Simulation summary

When WMo3S8 (P-6m2) is calculated with DFT-r2SCAN, the S rms vibrational amplitude per axis at 0 K is 4.4 pm, the S rms vibrational amplitude per axis at 300 K is 7.3 pm, the Mo rms vibrational amplitude per axis at 0 K is 3.1 pm, the Mo rms vibrational amplitude per axis at 300 K is 6.3 pm, the W rms vibrational amplitude per axis at 0 K is 2.7 pm and the W rms vibrational amplitude per axis at 300 K is 6.1 pm.
We ran DFT-r2SCAN on CuInTeS (Cc) and found that its S rms vibrational amplitude per axis at 0 K is 5.2 pm, its S rms vibrational amplitude per axis at 300 K is 10.5 pm, its Cu rms vibrational amplitude per axis at 0 K is 5.4 pm, its Cu rms vibrational amplitude per axis at 300 K is 13.2 pm, its In rms vibrational amplitude per axis at 0 K is 4.2 pm and its In rms vibrational amplitude per axis at 300 K is 11.3 pm.
When Ba3MgNb2O9 (P-3m1) is calculated with DFT-r2SCAN, the O rms vibrational amplitude per axis at 0 K is 5.8 pm, the O rms vibrational amplitude per axis at 300 K is 8.2 pm, the Mg rms vibrational amplitude per axis at 0 K is 5.0 pm, the Mg rms vibrational amplitude per axis at 300 K is 7.1 pm, the Nb rms vibrational amplitude per axis at 0 K is 3.1 pm and the Nb rms vibrational amplitude per axis at 300 K is 5.6 pm.